Simulation summary

1. CuAgAu2 (P4/mmm): r2SCAN meta-GGA magnetic moment 0.00 μB/formula unit
2. cubic La3SnS (Pm-3m): r²SCAN+rVV10 net moment 0.00 μB/formula unit
3. hexagonal CsTmS2 (P6_3/mmc): r2SCAN meta-GGA (remark: 4f moments left out) total spin moment per formula unit 0.00 μB
4. monoclinic Cs2Hg3SiTe6 (C2/c): r2SCAN meta-GGA net magnetic moment 0.00 μB/formula unit